First-principles data

formula & method & out-of-plane interlayer stiffness [GPa/nm] & tangential interface stiffness (K$_t$) [GPa/nm] & interlayer gap between outermost atomic planes [angstrom] \\
\hline
bilayer Td-MoTe2 & r²SCAN+rVV10 & 44.2 & 15.6 & 3.044 \\
TiTeSe homobilayer & r²SCAN+rVV10 & 59.1 & 19.4 & 3.23 \\
TaNi$_2$Te$_3$ homobilayer & r²SCAN+rVV10 & 54.7 & 15.3 & 3.13 \\
TaNi$_2$Te$_2$ homobilayer & r²SCAN+rVV10 & 49.2 & 16.5 & 3.281 \\